Simulation summary

tetragonal Bi1 O1 Sb1 Sr4 [I4mm, No. 107] / r²SCAN+rVV10 and r²SCAN / electron Frohlich coupling 0.960 / electron polaron binding 23 meV / electron polaron mass 0.29 m_e / hole Frohlich coupling 1.24 / hole polaron binding 29 meV / hole polaron mass 0.53 m_e